Simulation summary

gallium selenide (0001) [P6_3/mmc] covered by lutetium monosulfide (100) [Fm-3m] by r²SCAN+rVV10 (remark: this method failed a lab check: work of separation) -> ideal work of separation 0.60 J m⁻²
P212121 BaGeO3(001) on P21/m ZrSe3(001) by r²SCAN+rVV10 -> ideal work of separation 0.316 J m⁻², shortest interfacial contact distance 2.97 Å, interfacial dipole -0.125 eV
titanium carbide (100) [Fm-3m] covered by Cu3Al (001) [Pmmn] by r²SCAN+rVV10 -> ideal work of separation 2.21 J m⁻², shortest interfacial contact distance 1.95 Å, work function difference (Cu3Al minus TiC) 0.25 eV
germanium telluride (11-20) [R3m] covered by boron nitride (0001) [P6_3/mmc] by r²SCAN+rVV10 -> ideal work of separation 0.290 J m⁻², shortest interfacial contact distance 3.57 Å, interfacial dipole -0.250 eV
Bi2Al4O9 (100) [Pbam] covered by HgCdTe2 (100) [P-4m2] [zincblende (110)] by r²SCAN+rVV10 -> ideal work of separation 0.15 J m⁻², shortest interfacial contact distance 3.40 Å, interfacial dipole 0.03 eV
titanium dioxide (110) [P4_2/mnm] covered by 4H silicon carbide (10-10) by r²SCAN+rVV10 -> ideal work of separation 1.54 J m⁻², shortest interfacial contact distance 1.47 Å, interfacial dipole 0.171 eV
gallium nitride (110) [F-43m] covered by scandium digermanide (001) [Cmcm] by r²SCAN+rVV10 (remark: this method failed a lab check: work of separation) -> ideal work of separation 1.89 J m⁻²
calcium fluoride (111) [Fm-3m] covered by beryllium sulfide (110) [F-43m] by r²SCAN+rVV10 -> ideal work of separation 0.91 J m⁻², shortest interfacial contact distance 1.54 Å, interfacial dipole 2.00 eV